Calculated properties

With r²SCAN, we obtain for Cu4 La1 Y3 (P4/mmm) a bulk modulus of 69 GPa.
With HSE, we obtain for Br8 Eu1 Ga2 (C2/m) a computed least direct gap of 2.57 eV.
Calculations on Mg2Pd5Pt (Pbam) with r²SCAN yield an interband ε2 (3 eV) of 12 and an interband ε2 (5 eV) of 5.0.
With r²SCAN, we obtain for Ir3 Mg1 (Cmmm) a field gradient Vzz (Mg) of 1.46 ×10²¹ V/m², a field gradient's asymmetry (Mg) of 0.00, a quadrupole coupling size (Mg) of 7.01 MHz and a highest NQR line (Mg) of 2.10 MHz.
Calculations on Co3 Y4 Zn1 (Pmm2) ((010) plane strained biaxially by +0.5%) with r²SCAN (remark: doubtful: it relaxed to a cell whose proportions differ from the given one's by over 8%) yield a density of states within about 0.2 eV of the Fermi level of 0.690 states/eV per atom, a spin polarisation near the Fermi level of -24.94 %, a largest spin moment on one atom of 1.594 μB, an energy relative to the unstrained cell of 0.339 meV/atom and a mean in-plane stress, positive in tension of 0.465 GPa.
With the RPA on formation and cohesion (on r2SCAN's orbitals), we obtain for Al1 B6 Nb2 (P6/mmm) a cohesive energy by the RPA of 6.14 eV per atom and a formation energy by the RPA of -0.508 eV per atom.
Calculations on Al1 Pb1 Zn1 Zr1 (Pmmm) ((001) plane strained biaxially by -0.8%) with GGA-PBEsol yield a volume of 19.1 Å³/atom.
Calculations on TiPd2Au (P4/mmm) with r²SCAN yield a nearest neighbours (Pd–Pd) of 2.71 Å, a nearest neighbours (Ti–Pd) of 2.72 Å and a nearest neighbours (Pd–Au) of 2.79 Å.
Calculations on the Na2H2P2O7·6H2O (11-1) surface (C2/c) with r2SCAN+rVV10 yield a surface energy of 0.36 J/m2.
With r²SCAN, we obtain for Cr4 Ga1 Ni1 Se8 (F-43m) (evaluated at temperature T = 600 K) a lattice thermal conductivity of 4.8 W/(m K), an isotopically pure lattice thermal conductivity of 4.9 W/(m K), a lattice thermal conductivity in 100 nm grains of 3.1 W/(m K), a lattice thermal diffusivity of 2.4 mm²/s, an isochoric heat capacity of 2.00 MJ/(m³ K) and a heat capacity weighted anharmonic linewidth percent of frequency of 1.5.
Calculations on NdRuAsO (P4/nmm) with r²SCAN yield a mean interband ε2 from 800 to 2500 nm of 4.2.
With HSE06+D3, we obtain for ICl3 (P-1) (at 0.5 GPa) an electron effective mass of 0.63 m_e.
Calculations on KBiZn2Cl8 (R-3) with HSE yield a computed least direct gap of 4.65 eV, a computed band gap with spin-orbit coupling of 3.43 eV and a computed least direct gap with spin-orbit coupling of 3.48 eV.
With r²SCAN, we obtain for Cu1 O7 P2 Pd1 (C2/c) (evaluated at temperature T = 300 K) a frequency below which heat is carried (50%) of 52 cm-1 and a frequency below which heat is carried (90%) of 167 cm-1.
Calculations on a v_{In} center in Hg1 In4 P4 S1 (R3m) (Wyckoff position 3a (0, 0, 0.6)) with r2SCAN+rVV10 with HSE06 band edges yield a unpaired electrons (charge +1) of 0.00, a unpaired electrons (charge -1) of 0.00, a unpaired electrons (charge -2) of 1 and a unpaired electrons (charge -3) of 0.00.
Calculations on Co1 Li1 O4 Pd1 (Imma) with r2SCAN+U yield an electron effective mass of 0.83 m_e.